Computed values

Formula, Symmetry, Theory, Remark, Energy relative to zinc blende [meV atom⁻¹]
B1 N1, Fmm2, LDA, doubtful: it includes the strain energy of another functional's geometry, 66.15